DFT results

Sr3Al2As4 [C2/c] / r2SCAN + spin-orbit coupling / σ/τ (undoped, 900 K): 0.00057 ×10¹⁸ per Ω m s
copper zinc tin sulphide [P-42c] / r2SCAN + spin-orbit coupling (remark: The undoped crystal's own electrons and holes change the coefficient by 10 μV/K or more up to 10¹⁸ per cm³ at 600 K and up to 10¹⁹ at 900 K, and the second set's often at heavier doping and lower temperature too. Those values, of which some even have their sign reversed, hang on the gap, and on giving electrons and holes the same relaxation time. r2SCAN usually makes a gap too narrow. HSE06 gives these bands a gap of 1.28 eV) / σ/τ (undoped, 300 K): 0.00023 ×10¹⁸ per Ω m s / σ/τ (undoped, 600 K): 0.057 ×10¹⁸ per Ω m s / σ/τ (undoped, 900 K): 0.44 ×10¹⁸ per Ω m s